Simulation summary

Calculations on Ni$_3$Ag$_2$F$_8$ (space group #12) with r²SCAN+U yield a density of states effective mass for electrons of 0.34 m0, a conduction-band effective DOS at room temperature of 4.9e+18 cm^-3, an E(next same-spin CB) − E(lowest CB) of 3.94 eV, a ΔE from CBM to opposite-spin CBM of 0.11 eV, a hole mass of 14 m0 and a density of states effective mass of holes of 8.6 m0.
With DFT-r2SCAN, we obtain for MgMnScO4 (space group R3m) (remark: the magnetic order is undecided) a net magnetization of 0.00 μB/atom.
Calculations on CrB-type SrSi with DFT-PBEsol yield a density of states N(E) averaged over approximately E$_F$ ± 0.2 eV of 0.397 states/eV per atom.
Calculations on VLa$_2$CaO$_6$ (space group #148) with DFT-HSE06 yield a calculated VBM–CBM gap of 2.85 eV.
With r²SCAN with the coupling to phonons, we obtain for Hg$_5$Tm (space group #65) an electronic specific heat coefficient γ calculated with r2SCAN of 11.22 mJ/(mol K²).
Calculations on a neutral molybdenum-on-niobium antisite in Mo$_2$VNb (space group #225) (periodic cell with 32 atoms) with r²SCAN+SOC yield a density of states N(E) averaged over approximately E$_F$ ± 0.4 eV of 0.691 states/eV per atom.
Calculations on PdSiTe$_4$ (space group #36) with r²SCAN+rVV10 yield a formation energy from the elements of -0.13 eV/atom.
With HSE06 with spin-orbit coupling where it matters, averaged at 300 K, over all directions, we obtain for zinc blende ZnS (space group #216) a HSE06 mean hole effective mass m$_h$* of 0.87 m0. Experiment gives it a hole mass of 0.59 m_e (zincblende, 300 K).
Calculations on KPbGeBr5 (space group C2/c) with r²SCAN+rVV10 yield a mean K Bader volume of 22.6 Å³, a mean Pb Bader volume of 25.6 Å³, a mean Ge Bader volume of 20.6 Å³ and a mean Br Bader volume of 39.9 Å³.
Calculations on MgH$_2$Se$_2$O$_8$ (001) (space group #14) (O-terminated, with H, O (out of SeO), Se (out of SeO), O and O beneath, from the bulk band edges) with DFT-r2SCAN yield an E$_{vac}$ − E$_{CBM}$ of 4.23 eV.
Calculations on TiVN2 (space group P4/mmm) with PBEsol+DMFT at 600 K with a fixed double counting yield a share of the density of states projected onto magnetic ions at the poorer gap edge in dynamical mean-field theory (0 if there is no gap or a wide band sets it) of 0.00 %.
Calculations on CuCr4RhSe8 (space group F-43m) with DFT-HSE06 yield a calculated band gap in one spin channel of 0.76 eV.
With r²SCAN+rVV10 with HSE06 band edges, we obtain for a PbI$_2$/HfNCl van der Waals heterostructure (remark: this method failed a lab check: barrier for holes) a valence band offset of HfNCl with respect to PbI$_2$ of -0.695 eV.
Calculations on AuZnSn2 (space group R3m) with DFT-r2SCAN yield a ρλ figure of merit along the worst transport axis of 9.44 ×10⁻¹⁶ Ω m².
With DFT-r2SCAN, we obtain for Hf$_4$Ca$_4$O$_{11}$ (space group #6) (evaluated at temperature T = 600 K) an intragranular κ$_{lat}$ along the a axis (grain size 100 nm) of 1.9 W m⁻¹ K⁻¹, a κ$_L$ along b in a single 100 nm grain of 1.6 W m⁻¹ K⁻¹ and a phonon thermal conductivity in the c direction inside one 100 nm grain of 1.8 W m⁻¹ K⁻¹.
With DFT-HSE06, we obtain for interstitially incorporated O at the TiSi$_2$(010)/Si(001) interface, TiSi$_2$ in the C54 phase (2D concentration of 1.35×10¹⁴ atoms per cm²) (remark: an idealized interface; the same calculation in r2SCAN failed its lab check) a Φ$_{Bn}$ of 0.37 eV and a valence-band Schottky barrier of 0.78 eV.